First-principles data

TiVO3 (R-3) / hybrid HSE06, quasi-harmonic to first order, at constant pressure, with the electrons' part, if any / constant-pressure heat capacity C_p at room temperature (HSE06): 94.5 J/(mol K)
GdAlO3 perovskite / hybrid HSE06, quasi-harmonic to first order, at constant pressure, with the electrons' part, if any / constant-pressure heat capacity C_p at room temperature (HSE06): 93.0 J/(mol K)
ZnMnO3 (R-3) / hybrid HSE06, quasi-harmonic to first order, at constant pressure, with the electrons' part, if any / constant-pressure heat capacity C_p at room temperature (HSE06): 92.5 J/(mol K)
ZrV(BO3)2 (R-3) / hybrid HSE06, quasi-harmonic to first order, at constant pressure, with the electrons' part, if any / constant-pressure heat capacity C_p at room temperature (HSE06): 158 J/(mol K)
olivine-type Mn2SiS4 (Pnma) / hybrid HSE06, quasi-harmonic to first order, at constant pressure, with the electrons' part, if any / constant-pressure heat capacity C_p at room temperature (HSE06): 155.4 J/(mol K)
FeN (F-43m) / hybrid HSE06, quasi-harmonic to first order, at constant pressure, with the electrons' part, if any / constant-pressure heat capacity C_p at room temperature (HSE06): 36.8 J/(mol K)